Computed values

| Crystal | Symmetry | Theory | Energy of mixing from Mo and W in the Im-3m structure [meV/atom] |
|---|---|---|---|
| intermetallic MoW₃ | Fm-3m | EAM (force field) | 9.308 |